Q: What does AM05 give for PtGe in P63/mmc, no. 194?
A: The reflectivity at 589 nm is 60.53 %, the refractive index at 589 nm is 2.269, the 589 nm extinction coefficient is 3.508, the refractive index at 193 nm is 1.599 and the 193 nm extinction coefficient is 2.304.

Task: estimate the r2SCAN-L result for NbMoRu2Co2 in P-6m2 (1 + 1 superlattice).
Answer: reflectivity at 589 nm 67.41 %, refractive index at 589 nm 4.921, 589 nm extinction coefficient 5.034, refractive index at 193 nm 0.877 and 193 nm extinction coefficient 2.763